Computed values

tetragonal Cs2CuAuI6 [I4/mmm, tetragonal] by r2SCAN+rVV10 → gap slope with pressure -191 meV/GPa, theoretical gap slope with log volume 2.96 eV, theoretical least direct gap slope with log volume 2.71 eV, hydrostatic bulk modulus 15.5 GPa
CUBICON-type Na3VP3O9N by r2SCAN+U → gap slope with pressure 10.9 meV/GPa, theoretical gap slope with log volume -0.64 eV, theoretical least direct gap slope with log volume -0.66 eV, log moment slope with log volume 0.00, hydrostatic bulk modulus 58.8 GPa
trigonal AgNiAuF6 [P-31c, trigonal] by r2SCAN+U → gap slope with pressure -59.4 meV/GPa, theoretical gap slope with log volume 2.69 eV, theoretical least direct gap slope with log volume 2.69 eV, log moment slope with log volume 0.34, hydrostatic bulk modulus 45.3 GPa
triclinic Mo2NCl7 [P-1, triclinic] by r2SCAN+U+rVV10 → gap slope with pressure -122 meV/GPa, theoretical gap slope with log volume 1.40 eV, theoretical least direct gap slope with log volume 1.44 eV, log moment slope with log volume -0.43, hydrostatic bulk modulus 11.5 GPa
monoclinic TlIn3S5 [C2/m, monoclinic] by r2SCAN meta-GGA → gap slope with pressure -14.4 meV/GPa, theoretical gap slope with log volume 0.51 eV, theoretical least direct gap slope with log volume -0.07 eV, hydrostatic bulk modulus 35.5 GPa
MnGe3Br8 [R-3m] by r2SCAN+U+rVV10 → gap slope with pressure -34.6 meV/GPa, theoretical gap slope with log volume 0.64 eV, theoretical least direct gap slope with log volume 2.31 eV, log moment slope with log volume 0.01, hydrostatic bulk modulus 18.6 GPa
C6H15NO4 [P-3] by r2SCAN+rVV10 → gap slope with pressure 123 meV/GPa, theoretical gap slope with log volume -2.21 eV, theoretical least direct gap slope with log volume -2.31 eV, hydrostatic bulk modulus 18.0 GPa
monoclinic lithium tetrafluoroaurate [C2/c, monoclinic] by r2SCAN meta-GGA → gap slope with pressure -56.6 meV/GPa, theoretical gap slope with log volume 1.49 eV, theoretical least direct gap slope with log volume 1.69 eV, hydrostatic bulk modulus 26.4 GPa
tetragonal Ge3O4 [P42/mbc, tetragonal] by r2SCAN meta-GGA → gap slope with pressure 27.0 meV/GPa, theoretical gap slope with log volume -2.32 eV, theoretical least direct gap slope with log volume -2.85 eV, hydrostatic bulk modulus 86.0 GPa
tetragonal AgCuAl2Te4 [I-4, tetragonal] by r2SCAN+rVV10 → gap slope with pressure 87.0 meV/GPa, theoretical gap slope with log volume -4.74 eV, theoretical least direct gap slope with log volume -4.74 eV, hydrostatic bulk modulus 54.5 GPa
orthorhombic CdBeSe2 [Pmc21, orthorhombic] by r2SCAN meta-GGA → gap slope with pressure 42.4 meV/GPa, theoretical gap slope with log volume -2.63 eV, theoretical least direct gap slope with log volume -2.63 eV, hydrostatic bulk modulus 62.0 GPa
trigonal Ag2FeGaO4 [P-3m1, trigonal] by r2SCAN+U → gap slope with pressure 11.4 meV/GPa, theoretical gap slope with log volume -1.70 eV, theoretical least direct gap slope with log volume -1.80 eV, log moment slope with log volume 0.06, hydrostatic bulk modulus 149 GPa
triclinic C12H12AgN3O3S [P-1, triclinic] by r2SCAN+rVV10 → gap slope with pressure -65.2 meV/GPa, theoretical gap slope with log volume 0.85 eV, theoretical least direct gap slope with log volume 0.44 eV, hydrostatic bulk modulus 13.1 GPa
melilite-type Sr2MnGe2OS6 by r2SCAN meta-GGA → gap slope with pressure -30.6 meV/GPa, theoretical gap slope with log volume 1.41 eV, theoretical least direct gap slope with log volume 1.41 eV, log moment slope with log volume 0.05, hydrostatic bulk modulus 46.1 GPa
trigonal W2TeSe2S [P3m1, trigonal] by r2SCAN+rVV10 → gap slope with pressure 6.1 meV/GPa, theoretical gap slope with log volume -0.24 eV, theoretical least direct gap slope with log volume -1.56 eV, hydrostatic bulk modulus 39.2 GPa
HoGaO3 [Pnma] by r2SCAN meta-GGA (remark: 4f levels left out) → gap slope with pressure 57.5 meV/GPa, theoretical gap slope with log volume -11.9 eV, theoretical least direct gap slope with log volume -11.9 eV, hydrostatic bulk modulus 206 GPa